{"compound": "IrRbFr2F6", "space_group": "Fm-3m", "method": "r²SCAN", "average volume of francium atoms by Bader partitioning [Å3]": 38.8, "average volume of rubidium atoms by Bader partitioning [Å3]": 23.2, "average volume of iridium atoms by Bader partitioning [Å3]": 13.7, "average volume of fluorine atoms by Bader partitioning [Å3]": 15.1}
{"compound": "CoBi2O5", "space_group": "C2/c", "method": "r2SCAN+U", "average volume of bismuth atoms by Bader partitioning [Å3]": 18.1, "average volume of cobalt atoms by Bader partitioning [Å3]": 10.1, "average volume of oxygen atoms by Bader partitioning [Å3]": 15.4}
{"compound": "ScSrKCl6", "space_group": "P-31c", "method": "r2SCAN+rVV10", "average volume of potassium atoms by Bader partitioning [Å3]": 21.6, "average volume of strontium atoms by Bader partitioning [Å3]": 19.1, "average volume of scandium atoms by Bader partitioning [Å3]": 9.6, "average volume of chlorine atoms by Bader partitioning [Å3]": 35.7}
{"compound": "Pd4Mg8La", "space_group": "I4/mmm", "method": "r²SCAN", "average volume of lanthanum atoms by Bader partitioning [Å3]": 25.8, "average volume of magnesium atoms by Bader partitioning [Å3]": 9.3, "average volume of palladium atoms by Bader partitioning [Å3]": 38.0}
{"compound": "Ce3CaP4", "space_group": "Cmmm", "method": "r²SCAN", "average volume of calcium atoms by Bader partitioning [Å3]": 14.1, "average volume of cerium atoms by Bader partitioning [Å3]": 20.6, "average volume of phosphorus atoms by Bader partitioning [Å3]": 32.0}
{"compound": "KCs2AsO4", "space_group": "P2_1/m", "method": "r²SCAN", "average volume of cesium atoms by Bader partitioning [Å3]": 36.1, "average volume of potassium atoms by Bader partitioning [Å3]": 19.2, "average volume of arsenic atoms by Bader partitioning [Å3]": 8.0, "average volume of oxygen atoms by Bader partitioning [Å3]": 18.5}
{"compound": "Al8Ir4V3", "space_group": "Pm-3m", "method": "r²SCAN", "average volume of vanadium atoms by Bader partitioning [Å3]": 11.7, "average volume of iridium atoms by Bader partitioning [Å3]": 33.1, "average volume of aluminum atoms by Bader partitioning [Å3]": 6.2}
{"compound": "InMgKAs2", "space_group": "C2/m", "method": "r2SCAN+rVV10", "average volume of potassium atoms by Bader partitioning [Å3]": 24.3, "average volume of magnesium atoms by Bader partitioning [Å3]": 6.7, "average volume of indium atoms by Bader partitioning [Å3]": 25.0, "average volume of arsenic atoms by Bader partitioning [Å3]": 43.7}
{"compound": "C8H5NO8U", "space_group": "C2/c", "method": "r2SCAN+rVV10", "average volume of nitrogen atoms by Bader partitioning [Å3]": 14.2, "average volume of hydrogen atoms by Bader partitioning [Å3]": 4.5, "average volume of uranium atoms by Bader partitioning [Å3]": 14.7, "average volume of carbon atoms by Bader partitioning [Å3]": 8.3, "average volume of oxygen atoms by Bader partitioning [Å3]": 15.7}
{"compound": "Cr2CoLi2O6", "space_group": "C2/m", "method": "r2SCAN+U", "average volume of lithium atoms by Bader partitioning [Å3]": 3.0, "average volume of cobalt atoms by Bader partitioning [Å3]": 7.1, "average volume of chromium atoms by Bader partitioning [Å3]": 7.1, "average volume of oxygen atoms by Bader partitioning [Å3]": 12.4}
{"compound": "Pt2CsSe3", "space_group": "R-3m", "method": "r2SCAN+rVV10", "average volume of cesium atoms by Bader partitioning [Å3]": 37.7, "average volume of platinum atoms by Bader partitioning [Å3]": 21.1, "average volume of selenium atoms by Bader partitioning [Å3]": 28.7}
{"compound": "GaLa6Sb2", "space_group": "P-62m", "method": "r2SCAN+rVV10", "average volume of lanthanum atoms by Bader partitioning [Å3]": 29.5, "average volume of gallium atoms by Bader partitioning [Å3]": 33.5, "average volume of antimony atoms by Bader partitioning [Å3]": 42.6}